Calculated properties

SrLuCuSe₃ (space group Cmcm) was studied in DFT-r2SCAN, where its Se 4p-band center vs. VBM (occupied states) equals -2.96 eV.